DFT results

Task: estimate the r2SCAN+rVV10 result for Fm-3m Mg2Si(110) on I4/mmm KAgO(101).
Answer: interface separation energy 1.33 J m-2, shortest interatomic distance across the interface 1.87 Å and interface dipole (ID) 2.47 eV

Task: estimate the r2SCAN+rVV10 result for P21/c Bi2O3(010) on P63/mmc InGaO3(0001).
Answer: interface separation energy 0.98 J m-2, shortest interatomic distance across the interface 1.80 Å and interface dipole (ID) -0.30 eV